First-principles data

B1 Ge1 Li1 O4 (No. 82), hole carriers by HSE06 with spin–orbit coupling => Seebeck coefficient at 300 K and a carrier concentration of 1e+18 cm⁻³ 825 μV K⁻¹, Seebeck coefficient at 300 K and a carrier concentration of 1e+19 cm⁻³ 627 μV K⁻¹, Seebeck coefficient at 300 K and a carrier concentration of 1e+20 cm⁻³ 429 μV K⁻¹, Seebeck coefficient at 300 K and a carrier concentration of 1e+21 cm⁻³ 234 μV K⁻¹
Cu1 Li1 S4 Sc2 (No. 121) by optB88-vdW => lowest zone-center optical phonon frequency (negative if imaginary) 70.10 cm-1
Ba2 O2 Sb2 Te3 (No. 12) by r2SCAN (remark: doubtful) => effective mass of electrons 0.26 m_e
SnIr2O6 (Pmn21) by r²SCAN+rVV10 => V/N 11 Å^3/atom
Li1 Na1 Se1 (No. 129) by r2SCAN => effective mass of electrons 0.27 m_e
Al2 Cl8 Ga1 Tl1 (No. 164) by r²SCAN with spin–orbit coupling => energy separation of the spin-split valence bands 0.00 meV, valence-band spin-splitting coefficient α 0.00 eV Å, conduction band spin-splitting energy 0.00 meV, spin-splitting parameter α of the conduction band 0.00 eV Å
non-crystalline aluminum oxynitride (AlO0.6N0.6) by r²SCAN+rVV10 (remark: a learned potential made the glass) => mass density 3.10 g/cm3
P4/nmm LaOF(001) on Fd-3m Ge(100), fit 2 by r²SCAN+rVV10 => shortest film–substrate distance 2.03 Å, interfacial dipole shift -0.592 eV
NbFe4Ru (F-43m) by r2SCAN => free-carrier plasma frequency 3.32 eV, root-mean-square Fermi velocity 2.72 ×10⁵ m/s, ρ0 × λ 13.4 ×10⁻¹⁶ Ω m², transport spin polarization 13 %
Ag2 Al2 Cd1 S8 Zn3 (No. 1) by r²SCAN+SOC (remark: doubtful: it includes the strain energy of another functional's geometry) => enthalpy of formation -0.9 eV/atom
C14H10N2 (P21/c) by r²SCAN+rVV10 => enthalpy of formation 0.0 eV/atom
La1 Rh4 Sn2 Y1 (No. 187), Mössbauer hyperfine parameters of 119Sn by r2SCAN => δIS (Sn, rel. to CaSnO3 or SnO2) 1.62 mm/s, Sn quadrupole splitting -1.20 mm/s, EFG Vzz (Sn) 14.5 ×10²¹ V/m², quadrupole asymmetry parameter for tin 0.00